When CrMgH₆ (R3̄, rhombohedral) is calculated with hybrid DFT (HSE06), the calculated E_gap is 0.00 eV.
When Nb₂MoCN₂ (I4/mmm, tetragonal) is calculated with DFT-PBEsol, the calculated E_gap is 0.00 eV.
When ZrPt2Ga (P42/mmc) is calculated with hybrid DFT (HSE06), the calculated E_gap is 0.00 eV.
When GaMo4S8 (R3m) is calculated with hybrid DFT (HSE06), the calculated E_gap is 1.00 eV.